At the r2SCANh level, Mg2ZnAs2 in P42mc shows a theoretical band gap of 1.49 eV.

According to r2SCAN + spin-orbit coupling, holes in orthorhombic Sr$_{3}$Al$_{2}$N$_{4}$ in Pnna has a Seebeck coefficient at 300 K (doping 1e+18 per cm³) of 716 μV/K, a Seebeck coefficient at 300 K (doping 1e+19 per cm³) of 517 μV/K, a Seebeck coefficient at 300 K (doping 1e+20 per cm³) of 319 μV/K and a Seebeck coefficient at 300 K (doping 1e+21 per cm³) of 124 μV/K.

At the r2SCAN meta-GGA level, hexagonal Hf$_{6}$ZnAs$_{2}$ in P-62m shows an electrons per atom (filled shells, As 4p) of 3.7 and a band centre from the Fermi level (filled shells, As 4p) of -4.14 eV.

At the r2SCAN meta-GGA level, iron at the gallium position (site 7 of 7) in orthorhombic Ga$_{7}$P$_{3}$As$_{3}$Sb in Imm2 (1 in 14) (remark: doubtful: the moment doesn't fit the electron count, so bands are partly filled on this k-mesh) shows a net spin moment of the cell of 4.874 μB and a largest spin moment on one atom of 3.573 μB.

According to r2SCAN meta-GGA, B2 ScRu has an electron phonon coupling lambda of 0.36, a three lowest branches share of lambda of 68 %, a superconducting temperature of 0.15 K, a superconducting temperature anisotropic of 0.24 K, a superconducting temperature by McMillan's formula of 0.17 K and a superconducting temperature by Allen and Dynes formula of 0.17 K.

According to r2SCAN meta-GGA, trigonal Ba$_{2}$SrZr$_{3}$O$_{9}$ in P3m1 (on the lattice of Ba2SrTi3O9) has a theoretical smallest direct gap of 4.084 eV.

At the r2SCAN+U shifted to the HSE06 gap level, Sr12Ti8O27 in P-1 shows a refractive index at 589 nm (at 20° from b) of 1.48, a refractive index at 589 nm (at 46° from a) of 1.64 and a refractive index at 589 nm (perpendicular to the ab plane) of 2.18.

According to r2SCAN+D4, Sb2AsSe2 in C2/m has an exfoliation energy of 27.9 meV/Å².